DFT results

Calculations on ZnBeTe2 [R3m] with r²SCAN+rVV10 yield a calculated least direct gap slope with log volume of -3.20 eV and a hydrostatic bulk modulus of 55.9 GPa.

Calculations on ZnTeO3 (zinc tellurite) [Pbca] with r²SCAN yield a calculated least direct gap slope with log volume of 1.11 eV and a hydrostatic bulk modulus of 50.6 GPa.

Calculations on C3H3CuN2 [P2_1/c] with r²SCAN+rVV10 yield a calculated least direct gap slope with log volume of 1.82 eV and a hydrostatic bulk modulus of 12.3 GPa.

Calculations on YWN3 [C2/c] with r²SCAN yield a calculated least direct gap slope with log volume of -3.61 eV and a hydrostatic bulk modulus of 58.4 GPa.

Calculations on Ba2PrNbO6 [P2_1/c] with r²SCAN (remark: 4f levels left out) yield a calculated least direct gap slope with log volume of -2.93 eV and a hydrostatic bulk modulus of 133 GPa.

Calculations on RaPbF6 [R-3] with r²SCAN yield a calculated least direct gap slope with log volume of 0.96 eV and a hydrostatic bulk modulus of 38.4 GPa.

With r²SCAN, we obtain for Cu2MoO5 [C2/m] a calculated least direct gap slope with log volume of 0.44 eV, a log moment slope with log volume of -0.04 and a hydrostatic bulk modulus of 50.9 GPa.

Calculations on Cs2Ni(SO4)2·6H2O [P2_1/c] with r²SCAN+U yield a calculated least direct gap slope with log volume of -5.08 eV, a log moment slope with log volume of -0.03 and a hydrostatic bulk modulus of 28.1 GPa.

With r²SCAN+rVV10, we obtain for K6Na3GaSb4 [P6_3/mmc] a calculated least direct gap slope with log volume of -1.42 eV and a hydrostatic bulk modulus of 19.9 GPa.